Lu3Cu2AgO6 (C2/m) / hybrid DFT (HSE06) / mean distance from Cu to its 2 nearest neighbours 1.847 Å / mean distance from Ag to its 2 nearest neighbours 2.014 Å